Simulation summary

## Sc2NiGa8 (space group P4/mmm)
r2SCAN results
Bader partial charge averaged over Sc sites: 1.41 e
Bader partial charge averaged over Ni sites: -0.60 e
Bader partial charge averaged over Ga sites: -0.28 e

## YHg (space group Pm-3m)
r2SCAN results
Bader partial charge averaged over Y sites: 1.65 e
Bader partial charge averaged over Hg sites: -1.65 e